DFT-r2SCAN run on TiNiCuAl [F-43m, no. 216], -0.5% biaxial strain in the (001) plane finished: lowest zone-center optical phonon frequency (negative if imaginary) = 133.4 cm^-1
DFT-PBEsol run on Y2IrSi [Amm2, no. 38] finished: lowest zone-center optical phonon frequency (negative if imaginary) = 91.93 cm^-1, EPC constant λ = 0.444, electronic mean free path at T = 300 K = 4.214 nm
DFT-r2SCAN run on YCuOSe [P4/nmm, no. 129] finished: lowest zone-center optical phonon frequency (negative if imaginary) = 21.29 cm^-1
DFT-r2SCAN run on Rb2Li2PtO4 [C2/m, no. 12], on the lattice of K2Li2PtO4 finished: lowest zone-center optical phonon frequency (negative if imaginary) = 83.49 cm^-1, average ε∞ = 4.347, polarization-averaged long-wavelength refractive index = 2.085
rVV10 run on Bi2OS2 [P4/nmm, no. 129], +1% biaxial strain in the (001) plane finished: lowest zone-center optical phonon frequency (negative if imaginary) = 17.76 cm^-1
DFT-PBEsol run on β-Sn [I41/amd], -1% uniaxial strain along [001] finished: lowest zone-center optical phonon frequency (negative if imaginary) = 41.82 cm^-1
DFT-PBEsol run on HfTiVN3 [P3m1, no. 156] finished: lowest zone-center optical phonon frequency (negative if imaginary) = 141.3 cm^-1
vdW-DF3-opt1 run on γ′-TaCo3 finished: lowest zone-center optical phonon frequency (negative if imaginary) = 171.3 cm^-1
DFT-PBEsol run on Cs2PdCl6 [Fm-3m, no. 225] finished: lowest zone-center optical phonon frequency (negative if imaginary) = 50.43 cm^-1
PET-OMAD-S (machine-learned potential) run on SrLaAg2Ga2 [P-3m1, no. 164] finished: lowest zone-center optical phonon frequency (negative if imaginary) = 72.25 cm^-1
DFT-HSE06 run on TiPdPtIn [F-43m] finished: lowest zone-center optical phonon frequency (negative if imaginary) = 61.36 cm^-1
DFT-r2SCAN run on RaMgPH [P3m1, no. 156], -0.5% biaxial strain in the (0001) plane finished: lowest zone-center optical phonon frequency (negative if imaginary) = 120.5 cm^-1, average ε∞ = 6.669, polarization-averaged long-wavelength refractive index = 2.583, Δn (ne − no) = -0.063
DFT-PBEsol run on Ta2ZnAl [I4/mmm, no. 139] finished: lowest zone-center optical phonon frequency (negative if imaginary) = 100.7 cm^-1
DFT-r2SCAN run on ZnS [P3m1, no. 156], -1% biaxial strain in the (10-10) plane finished: lowest zone-center optical phonon frequency (negative if imaginary) = 33.27 cm^-1
DFT-HSE06 run on HfIn2Tl [I-4m2, no. 119] finished: lowest zone-center optical phonon frequency (negative if imaginary) = 49.48 cm^-1
HSE12 run on ZrTaSi [I4/mmm], +4.5% shear strain between [001] and [100] finished: lowest zone-center optical phonon frequency (negative if imaginary) = 134.8 cm^-1